Task: estimate the GGA-PBEsol result for K2AuCoO4 (space group Amm2).
Answer: cell volume V 294.2 Å³, number of atoms in the cell 16 and volume per atom 18.39 Å³

Task: estimate the B1WC result for beryllium hydride (BeH2) (space group I-42d).
Answer: cell volume V 91.21 Å³ and number of formula units Z 4

Q: What does GGA-PBE give for dicopper tin trisulfide (Cu2SnS3) (space group Cc)?
A: The cell volume V is 494.8 Å³ and the number of atoms in the cell is 24.

Q: What does r²SCAN+rVV10 give for AuSrSb (space group F-43m)?
A: The cell volume V (12 atoms) is 338.9 Å³.

Task: estimate the r²SCAN+rVV10 result for Ge2STe (space group R3m).
Answer: cell volume V (hexagonal axes) 284.4 Å³ and number of atoms in the cell 12

Task: estimate the MS-PBEl result for GaAlNa2S4 (space group I-4).
Answer: cell volume V 374.4 Å³ and number of formula units Z 2

Q: What does PET-OMat-S (machine-learned potential) give for Si2CGe (space group R3m)?
A: The cell volume V (hexagonal axes, 12 atoms) is 192.8 Å³.

Task: estimate the PW91 result for high-temperature clinoenstatite (magnesium metasilicate).
Answer: cell volume V 443.3 Å³, number of formula units Z 8 and volume per atom 11.08 Å³

Task: estimate the vdW-DF2 result for K2O2 (space group Cmce).
Answer: cell volume V (16 atoms) 319.5 Å³

Q: What does GGA-PBE give for Sn2Ag3Cu3 (space group R3m)?
A: The cell volume V (hexagonal axes, 24 atoms) is 415.0 Å³ and the volume per atom is 17.29 Å³.

Q: What does r²SCAN give for Sr5Ni2Bi (space group I4/mcm)?
A: The cell volume V is 1062 Å³ and the number of formula units Z is 4.

Q: What does r²SCAN give for Li2IrTeSe5 (space group Pmn21)?
A: The cell volume V (Z = 2) is 393.7 Å³.

Q: What does WC give for PbCdS2 (space group Pmn21)?
A: The cell volume V is 188.4 Å³ and the number of atoms in the cell is 8.

Q: What does Stillinger-Weber (force field) give for Zn2SSe (space group P-4m2)?
A: The cell volume V (4 atoms) is 85.91 Å³.

Q: What does r²SCAN give for InCaF3 (space group R3m)?
A: The cell volume V (hexagonal axes, Z = 3) is 263.6 Å³ and the volume per atom is 17.57 Å³.

Q: What does r²SCAN give for ullmannite-type PdSbTe?
A: The cell volume V is 288.7 Å³, the number of formula units Z is 4 and the volume per atom is 24.06 Å³.

Q: What does BEEF-vdW give for Zn2HgMg2O5 (space group R3m)?
A: The cell volume V (hexagonal axes, 30 atoms) is 405.0 Å³.

Q: What does HSE give for KBC2O6 (space group I-42d)?
A: The cell volume V is 544.8 Å³ and the number of formula units Z is 4.

Task: estimate the CHGNet 0.3.0 (machine-learned potential) result for Fe2Na2OSe2 (space group I4/mmm).
Answer: cell volume V (14 atoms) 255.7 Å³

Task: estimate the r²SCAN result for Ni3Fe (space group P63/mmc).
Answer: cell volume V 86.64 Å³, number of formula units Z 2 and volume per atom 10.83 Å³

Q: What does r²SCAN+rVV10 give for AgTe (space group Pnma)?
A: The cell volume V is 828.8 Å³, the number of atoms in the cell is 32 and the volume per atom is 25.90 Å³.

Q: What does GGA-PBEsol give for Zr3GeSi2N8 (space group Pm)?
A: The cell volume V is 190.2 Å³ and the number of atoms in the cell is 14.

Q: What does optB88-vdW give for HfSiC2 (space group P3m1)?
A: The cell volume V is 53.93 Å³ and the number of formula units Z is 1.

Q: What does PET-MAD-S 1.6 (machine-learned potential) give for AcLaLi4K2As4 (space group C2/m)?
A: The cell volume V is 604.5 Å³, the number of atoms in the cell is 24 and the volume per atom is 25.19 Å³.

Q: What does SevenNet-l3i5 (machine-learned potential) give for AuLi2Cl3 (space group P-3m1)?
A: The cell volume V is 113.1 Å³, the number of atoms in the cell is 6 and the volume per atom is 18.86 Å³.

Q: What does rSCAN give for RhMn3Ti4 (space group P4/mmm)?
A: The cell volume V (8 atoms) is 106.6 Å³ and the volume per atom is 13.32 Å³.

Task: estimate the PET-OMAD-S (machine-learned potential) result for Ag2Lu (space group I4/mmm).
Answer: cell volume V (Z = 2) 118.3 Å³

Task: estimate the GGA-PBEsol result for Co4TaTi3Si4 (space group Pmm2).
Answer: cell volume V 152.5 Å³ and number of formula units Z 1

Q: What does GGA-PBE give for AlPt2Tm (space group R-3m)?
A: The cell volume V (hexagonal axes) is 642.2 Å³ and the number of atoms in the cell is 36.

Task: estimate the mBEEF result for TiHfWC3 (space group Imm2).
Answer: cell volume V 128.4 Å³, number of atoms in the cell 12 and volume per atom 10.70 Å³

Task: estimate the PET-OMat-S (machine-learned potential) result for CdMgTe2 (space group Pmn21).
Answer: cell volume V 283.3 Å³ and number of atoms in the cell 8

Task: estimate the rVV10 result for 3R-tungsten diselenide.
Answer: cell volume V (hexagonal axes) 192.4 Å³ and number of formula units Z 3